First-principles data

Task: estimate the r2SCAN result for Sc8AlInSe2S4 (C2/m).
Answer: atomic volume 19.8 Å³ per atom

Task: estimate the HSE06 result for ZnNi2TeO6 (Pnnm).
Answer: computed bandgap 3.12 eV

Q: What does r²SCAN with HSE06 band edges give for a vacant Zn site in Zn₂Li₃SbO₆ (#12) (remark: further charges may be stable)?
A: The full width at half maximum of the emission band at 300 K for electron capture at charge -1 is 0.73 eV.

Task: estimate the r²SCAN+rVV10 and r²SCAN result for ordered GeTe₀.₅Se₀.₅ (#160).
Answer: longitudinal e_max 0.98 C/m², piezoelectric coefficient d33 maximized over crystal orientation 44.7 pC/N, largest piezoelectric shear constant d 62.2 pC/N, magnitude of dh 25.7 pC/N, longitudinal g_max 237 mV m/N and max. coupling kt² 18.1 %

Task: estimate the r2SCAN result for AuAl (Pm-3m).
Answer: atomic volume 16.1 Å³ per atom

Task: estimate the r2SCAN result for chalcopyrite magnesium silicon arsenide.
Answer: highest principal lattice thermal conductivity (LTC) at 300 K from an r2SCAN phonon BTE calculation 21.45 W/m·K and proportion of κ_lat remaining with grain-boundary scattering in 50 nm grains at 300 K (r²SCAN meta-GGA) 29.4 %

Q: What does r²SCAN+rVV10 give for Nd(NO₃)₃·6H₂O (#2) (remark: 4f levels left out)?
A: The energy above the convex hull is 0.0 meV atom⁻¹ and the mass density is 2.45 g/cm^3.
In experiments on it, the density is 2.26 g/cm³.

Task: estimate the r²SCAN+U+rVV10 result for C₇H₁₁NNiO₈ (#2).
Answer: N–Ni nearest-neighbor distance 2.05 Å

Task: estimate the r2SCAN result for Al₃RhZr₂ (#166).
Answer: worst-axis resistivity scaling figure of merit ρ0 × λ 17.8 ×10⁻¹⁶ Ω m²

Q: What does PET-OMat-S (machine-learned potential) give for RuW (#51) (on the lattice of WPt)?
A: The lowest zone-center optical phonon frequency (negative if imaginary) is -69.53 1/cm.

Task: estimate the r2SCAN result for In₂Zr₂Hf₃ (#12).
Answer: EFG tensor eigenvalue Vzz for Zr -4.45 ×10²¹ V/m², asymmetry parameter η of the Zr EFG tensor 0.25, Zr quadrupolar coupling constant CQ (absolute value) 18.9 MHz, highest nuclear quadrupole resonance frequency of zirconium 5.61 MHz, EFG tensor eigenvalue Vzz for In 6.14 ×10²¹ V/m² and asymmetry parameter η of the In EFG tensor 0.76

Task: estimate the r2SCAN result for Ni₃Sr (#59).
Answer: g(EF) 0.68 per eV per atom

Q: What does r²SCAN+rVV10 give for orthorhombic digallium triselenide (#44) (at 300 K)?
A: The κ_lat (a axis) is 12 W/m·K, the κL along b is 5.5 W/m·K and the lattice thermal conductivity along the c axis is 4.7 W/m·K.
Experimentally, Ga2Se3 (phase not stated) has a thermal conductivity of 0.5 W/(m K) (298 K). Experimentally, Ga2Se3 (sphalerite, F-43m) has a thermal conductivity of 0.51 W/(m K) (300 K, lattice part).

Q: What does HSE06 give for CoScAs₂ (#129)?
A: The maximum absolute site-projected moment within Co spheres is 1.07 μB.

Q: What does PBEsol give for ZnCo₄Sc (#216) (+3% uniaxial strain along [111])?
A: The DOS within ~0.2 eV of EF is 1.256 states/eV per atom, the spin polarization near EF is -64.15 %, the maximum local spin moment is 1.292 μB, the energy difference ΔE with respect to the unstrained lattice is 5.722 meV atom⁻¹ and the uniaxial stress (tension positive) is 5.172 GPa.

Q: What does revM06 give for ordered Sn₀.₁₂₅Si₀.₈₇₅ (#35)?
A: The computed bandgap is 1.71 eV.